crystal, symmetry, case, functional, result
CaHf15O31, P1, -, first-order quasi-harmonic phonons in HSE06 (with r²SCAN's k-mesh correction), "Reuss bulk modulus BR at room temperature (HSE06) 197.3 GPa; HSE06 mean CLTE, 300 K to 1000 K 6.8 ×10⁻⁶ K⁻¹; average linear thermal expansion coefficient at room temperature (HSE06) 5.7 ×10⁻⁶ K⁻¹; average Grüneisen parameter at room temperature (HSE06) 1.29; heat capacity at constant pressure at 300 K by HSE06 898 J/(mol K); HSE06 thermal pressure coefficient at room temperature 3.39 MPa/K"
HfPtAl5, P4/mmm, -, r2SCAN, E above hull 66 meV per atom; cohesion energy 4.88 eV atom⁻¹; DOS at EF 0.31 per eV per atom; unrenormalized Sommerfeld coefficient γ0 5.18 mJ/(mol K²); density 7.09 g/cc; formation enthalpy with spin-orbit coupling -0.594 eV atom⁻¹
La2ReOs2B5, C2, -, r2SCAN, E above hull 0.0 meV per atom; cohesion energy 6.79 eV atom⁻¹; DOS at EF 0.19 per eV per atom; unrenormalized Sommerfeld coefficient γ0 4.6 mJ/(mol K²); density 10.14 g/cc; formation enthalpy with spin-orbit coupling -0.519 eV atom⁻¹
Ta2MoOs, Fm-3m, -, "PET-MAD, by thermodynamic integration", uMLIP-predicted melting point 2454 K; heat of fusion by a universal potential 212.8 kJ/mol; ΔV_fus/V from a universal MLIP 6.5 %
K2TaTe3O12, R-3m, -, r2SCAN, E above hull 26 meV per atom; cohesion energy 4.48 eV atom⁻¹; DOS at EF 0.15 per eV per atom; unrenormalized Sommerfeld coefficient γ0 6.3 mJ/(mol K²); density 5.07 g/cc; formation enthalpy with spin-orbit coupling -1.655 eV atom⁻¹
Y2CrRuO7, Imma, -, r²SCAN+U, E above hull 0.0 meV per atom; DOS at EF 0.16 per eV per atom; unrenormalized Sommerfeld coefficient γ0 4.3 mJ/(mol K²); density 5.73 g/cc
Ca2Ni5C3, P4/mbm, -, r2SCAN, E above hull 7 meV per atom; cohesion energy 5.21 eV atom⁻¹; DOS at EF 0.60 per eV per atom; unrenormalized Sommerfeld coefficient γ0 14.2 mJ/(mol K²); density 5.27 g/cc
SrAgIn, Imm2, -, r2SCAN, E above hull 0.0 meV per atom; cohesion energy 2.81 eV atom⁻¹; DOS at EF 0.50 per eV per atom; unrenormalized Sommerfeld coefficient γ0 3.54 mJ/(mol K²); density 6.23 g/cc
Nb2MoS2Se4, P3m1, under uniaxial strain of +2.4% in the [11-20] direction, PBEsol+DMFT, electronic specific-heat coefficient γ 15.912 mJ/(mol K²)
AgBiSBr2, Cmcm, -, r2SCAN, lowest zone-centre optic mode frequency (negative when imaginary) 12.05 cm⁻¹; direction-averaged CLTE at room temperature 21.90 ×10⁻⁶ K⁻¹; Grüneisen parameter at room temperature 1.596; Cp (300 K) 124.35 J/(mol K); entropy at 298.15 K 230.55 J/(mol K)
HfTaFe2, Fm-3m, -, r2SCAN, E above hull 114 meV per atom; cohesion energy 5.99 eV atom⁻¹; DOS at EF 0.58 per eV per atom; unrenormalized Sommerfeld coefficient γ0 5.48 mJ/(mol K²); density 13.15 g/cc; formation enthalpy with spin-orbit coupling -0.097 eV atom⁻¹
Ba2SrAu6, P6/mmm, -, r2SCAN, E above hull 9 meV per atom; cohesion energy 3.73 eV atom⁻¹; DOS at EF 0.30 per eV per atom; unrenormalized Sommerfeld coefficient γ0 6.39 mJ/(mol K²); density 10.37 g/cc; formation enthalpy with spin-orbit coupling -0.784 eV atom⁻¹